Within SevenNet-l3i5 (machine-learned potential), PdNiGe (#129) is found to have a unit-cell volume of 83.38 Å³, a number of atoms in the cell of 6 and a volume per atom of 13.90 Å³. Within HSE06, PbO2 (#141) is found to have a unit cell volume of 188.5 Å³ and a number of atoms in the cell of 12. PbLaPSe (#160) was studied in MACE-MPA-0+D3(BJ) (machine-learned potential), where its cell volume V (hexagonal axes, 12 atoms) equals 337.1 Å³ and its volume per atom equals 28.09 Å³. Within r2SCAN, MnPt7 (Fm-3m) is found to have a cell volume V (Z = 4) of 485.1 Å³. CsRhUSe3 (#63) was studied in r2SCAN+rVV10, where its volume of the unit cell equals 659.0 Å³, its number of formula units Z equals 4 and its volume per atom equals 27.46 Å³. Within PET-OMAD-S (machine-learned potential), NiS (P42/m) is found to have a unit cell volume (Z = 8) of 223.6 Å³. Within r2SCAN, LaPt2Si (Cmcm) is found to have a volume of the unit cell (Z = 4) of 319.8 Å³ and a volume per atom of 19.99 Å³. SmNiSb2 (#129) was studied in r2SCAN+rVV10, where its volume of the conventional unit cell (8 atoms) equals 180.9 Å³. Within r2SCAN, ordered Sn0.125Si0.875 (#121) is found to have a volume of the conventional unit cell (16 atoms) of 346.9 Å³ and a volume per atom of 21.68 Å³. Within r2SCAN, Ti7As4 (#12) is found to have a cell volume V (Z = 4) of 711.0 Å³. NaMgSb (#62) was studied in r2SCAN, where its conventional cell volume (Z = 4) equals 315.5 Å³ and its volume per atom equals 26.29 Å³. TaWMo2S8 (#25) was studied in PBE+D3(BJ), where its conventional cell volume equals 211.3 Å³, its number of formula units Z equals 1 and its volume per atom equals 17.61 Å³. Within r2SCAN, Mo2RhPt (#47) is found to have a unit cell volume of 59.26 Å³ and a number of formula units Z of 1. Au4Ag2Sn3 (C2/m) was studied in PET-OMat-S (machine-learned potential), where its volume of the unit cell equals 378.7 Å³ and its number of atoms in the cell equals 18. cubic double perovskite Sr2NiWO6 was studied in r2SCAN, where its volume of the conventional unit cell equals 491.9 Å³ and its number of atoms in the cell equals 40. GeBiSbTe4 (#3) was studied in LDA, where its unit cell volume equals 444.6 Å³ and its number of formula units Z equals 2.